Simulation summary

triclinic KCdSbI$_5$Br (space group P1, #1) by PET-MAD-S 1.6+D3(BJ) (machine-learned potential) → V/N 40.7 Å³/atom
BiAlO3 (space group I4/mcm) by DFT-r2SCAN → heat of formation -2.22 eV/atom
4H-zinc(II) sulfide, +5.4% shear strain between [0001] and [1-100] by MACE-MPA-0 (machine-learned potential) → strain energy 4.843 meV/atom, shearing stress 1.425 GPa
orthorhombic ThReB$_4$ (space group Cmmm, #65) by DFT-r2SCAN → B$_0$ 245 GPa
tetragonal LaGa$_2$Bi (space group P4/mmm, #123) by r²SCAN+rVV10 → zz component of the La electric-field-gradient tensor in its principal axis system -5.28 ×10²¹ V/m², quadrupole asymmetry parameter for lanthanum 0.00, magnitude of the La quadrupole coupling constant 26.3 MHz, highest La NQR frequency 5.63 MHz, zz component of the Ga electric-field-gradient tensor in its principal axis system -6.87 ×10²¹ V/m², quadrupole asymmetry parameter for gallium 0.94
tetragonal MgCd$_2$ZnSe$_4$ (space group I$\bar{4}$, #82), (110) slab, outermost layer Se, subsurface MgCd, from the bulk band edges by r²SCAN+rVV10 → surface ionisation energy 6.05 eV
hexagonal SrHgCd (space group P$\bar{6}$m2, #187) by DFT-r2SCAN → Fermi-level DOS projected onto Sr 4d orbitals (per eV per Sr atom) 0.86, Fermi-level DOS projected onto Hg 5d orbitals (per eV per Hg atom) 0.011, Fermi-level DOS projected onto Cd 4d orbitals (per eV per Cd atom) 0.005
rhombohedral Ra$_4$SrH$_{10}$ (space group R$\bar{3}$m, #166) by DFT-r2SCAN → mean atoms-in-molecules (AIM) charge on Ra 1.50 e, mean atoms-in-molecules (AIM) charge on Sr 1.56 e, mean atoms-in-molecules (AIM) charge on H -0.75 e
BiAlS (space group C2/m) by r²SCAN+rVV10 → elastic constant C$_{46}$ 2.5 GPa
monoclinic Ni$_2$PtZn$_2$ (space group C2/m, #12) by DFT-r2SCAN → interband part of Im ε(ω) at a photon energy of 0.5 eV 65, interband part of Im ε(ω) at a photon energy of 0.75 eV 49, interband part of Im ε(ω) at a photon energy of 1 eV 40, interband part of Im ε(ω) at a photon energy of 1.25 eV 32, interband part of Im ε(ω) at a photon energy of 1.5 eV 25, interband part of Im ε(ω) at a photon energy of 2 eV 18
triclinic K$_2$GeSe$_3$ (space group P$\bar{1}$, #2), Se-site As (AsSe), site 2i at 0.28 0.96 0.47, in the growth that favours it most by r²SCAN+rVV10 with HSE06 band edges → E$_{form}$ (E$_F$ at midgap) 1.16 eV
monoclinic La$_2$ZnSn (space group P2$_1$/m, #11) by DFT-r2SCAN → density of states at the Fermi level 0.63 per eV per atom
FrLiHgS2 (space group I-4m2), +0.75% shear strain between [110] and [001] by DFT-PBEsol → lowest zone-center optical phonon frequency (negative if imaginary) 40.32 1/cm
orthorhombic YAlGeO$_5$ (space group Pbam, #55) by DFT-HSE06 → calculated bandgap energy 5.95 eV
Mg2PdGa (space group P63/mmc) by DFT-r2SCAN → G 43.9 GPa, elastic modulus 111 GPa, Poisson's ratio 0.27, mass density 5.20 g/cm^3, bulk modulus 77.4 GPa, universal elastic anisotropy index 0.18
trigonal Rb$_3$Gd(PO$_4$)$_2$ (space group P$\bar{3}$m1, #164) by DFT-r2SCAN → Gd magnetic moment 6.86 μB